Formula	Symmetry	Case	Theory	Remark	Calculated electronic band gap [eV]
ordered Sn₀.₈₇₅Si₀.₁₂₅O₂	Immm	-	G0W0 with spin-orbit coupling	-	3.58
Ba₂Sb₂O₅	Pnma	-	HSE06	-	3.38
Hf₂Mn₃Ir	R-3m	-3% biaxial strain in the (11-20) plane	HSE06	not the ground state	0.00
TlInCl₂	P4/mmm	-	r2SCAN+rVV10	-	1.76